PBE+rVV10L predicts that TiW2NbCo8 (space group R3m) (remark: another spin order may be lower) has a total spin moment of 3.13 μB per formula unit.